Computed values

At the HSE06 level, SrCaZn (P4/nmm) (remark: without LO-TO splitting) shows a highest phonon wavenumber at q = 0 (without LO–TO splitting) of 207 cm-1. According to r2SCAN, Ga2Mg3Y (Immm) has a number of interstitial electrons per formula unit of 0.06. According to HSE06, Cs2HgGeS4 (C2) has a calculated band-gap energy of 3.14 eV. At the optB86b-vdW level, Nb2TiMo (Fm-3m) shows an average volume per atom of 16.7 Å3/atom. At the r2SCAN level, CoCrTaV (I4/mmm) (remark: doubtful) shows a crystallographic density Dx of 10.51 g/cm³, a mean nearest-neighbour distance of 2.594 angstrom, a length of lattice vector a of 4.261 angstrom, a c of 11.94 angstrom, a mean bond length at the Ta site for 14-fold coordination of 2.772 angstrom and a mean bond length at the V site for 14-fold coordination of 2.775 angstrom. In the lab, PbCO3 (Pnma) shows a band gap of 4.4 eV. According to r2SCAN, aragonite-type lead carbonate has a r2SCAN-calculated gap in the absence of spin-orbit effects of 3.82 eV. According to r2SCAN, AgSScSe (R3m) has a powder d_eff of 20.7 pm/V, a maximum second-order NLO coefficient d for co-polarized fundamental and SH waves of 29.9 pm/V and a Miller δ of 0.060 pm/V. At the r2SCAN level, La2MgZn2 (Cmmm) shows a shear modulus of 15.8 GPa, an E-modulus of 41.6 GPa, a Poisson's coefficient ν of 0.32, a crystallographic density Dx of 5.43 g/cm³, a hydrostatic bulk modulus of 35.0 GPa and a universal elastic anisotropy index of 2.7. At the LDA level, CuZr (Pm-3m) shows an average volume per atom of 16.3 Å3/atom. According to HSE06, Na6Br5Cl (C2/m) has a calculated band-gap energy of 5.56 eV. According to r²SCAN with HSE06 band edges, silicon replacing aluminum in AgAl3As2Se2 (P-4m2) (Wyckoff position 1d (0, 0, 0.5), growth conditions most favorable for the defect) (remark: further charges may be stable) has a defect formation enthalpy with the Fermi energy at midgap of 0.49 eV. According to r²SCAN+rVV10, Ba2I2O (Ibam) has a F_vib(50 K) of 21 meV per atom, a F_vib(100 K) of 13 meV per atom, a F_vib(200 K) of -18 meV per atom, a F_vib(298 K) of -60 meV per atom, a F_vib(600 K) of -232 meV per atom and a F_vib(1000 K) of -520 meV per atom.